* PbTe (P63/mmc): PET-OMat-S (machine-learned potential) cell volume (Z = 2) 175.1 Å³
* Na3SnBi2 (Imma): r2SCAN+rVV10 unit cell volume (24 atoms) 659.8 Å³, volume per atom 27.49 Å³
* CoPt2 (Immm, No. 71): PET-OMat-S (machine-learned potential) cell volume 85.73 Å³, number of formula units Z 2
* akimotoite (MgSiO3): GGA-PBEsol unit cell volume (hexagonal axes) 265.1 Å³, number of atoms in the cell 30
* KNaHgTe2 (I-4m2, No. 119): GGA-PBEsol unit cell volume 322.6 Å³, number of formula units Z 2
* Ba2N2F (C2/c, No. 15): vdW-DF3-opt2 unit cell volume 394.1 Å³, number of formula units Z 4
* ScAlSi (P-62m, No. 189): r²SCAN unit cell volume (9 atoms) 153.5 Å³, volume per atom 17.06 Å³
* AlAg3 (Pm-3m, No. 221): LDA unit cell volume (4 atoms) 62.81 Å³, volume per atom 15.70 Å³
* PtRh3Al (Imm2, No. 44): HISS cell volume V 137.8 Å³, number of formula units Z 2, volume per atom 13.78 Å³
* D022 TiAl3 (I4/mmm): EAM (force field) (remark: doubtful: it relaxed to a cell whose proportions differ from the given one's by over 8%) conventional cell volume 136.6 Å³, number of atoms in the cell 8
* Gd2Au3In5 (P-4m2, No. 115): PBE+U conventional cell volume 248.8 Å³, number of atoms in the cell 10
* CGe2Si2 (Imm2, No. 44): GGA-PBEsol unit-cell volume (20 atoms) 334.3 Å³
* BaO (P6222): r²SCAN cell volume V (6 atoms) 136.1 Å³, volume per atom 22.69 Å³
* 1T-HfSe2 (P-3m1, No. 164): PBE+D3(BJ) cell volume V (3 atoms) 72.65 Å³, volume per atom 24.22 Å³
* CdZnS2 (P-4m2, No. 115): MS2 cell volume V 89.14 Å³, number of atoms in the cell 4, volume per atom 22.28 Å³
* Cu4CrSe5 (P-3m1, No. 164): r2SCAN+rVV10 cell volume 1394 Å³, number of atoms in the cell 70, volume per atom 19.92 Å³
* Hf4Ti2C3S3 (C2/c): r²SCAN volume of the conventional unit cell 678.7 Å³, number of atoms in the cell 48
* PbSe2 (Pa-3, No. 205): GGA-PBEsol volume of the conventional unit cell (12 atoms) 364.5 Å³
* PmTiSbO6 (P312, No. 149): r²SCAN conventional cell volume (Z = 1) 117.9 Å³
* La2Rh2Au (Cmmm): r²SCAN unit cell volume (Z = 2) 232.2 Å³
* Mg2SnPBr3 (P-3m1, No. 164): r2SCAN+rVV10 volume of the unit cell (Z = 2) 351.1 Å³
* SrCaTaN3 (Cc, No. 9): r2SCANh volume of the conventional unit cell 421.0 Å³, number of atoms in the cell 24, volume per atom 17.54 Å³
* MgSc2O (R-3m, No. 166): HSE06 cell volume (hexagonal axes) 206.3 Å³, number of atoms in the cell 12
* MgZn2Se3 (I-4m2, No. 119): PET-OMAD-S (machine-learned potential) unit cell volume (Z = 2) 283.0 Å³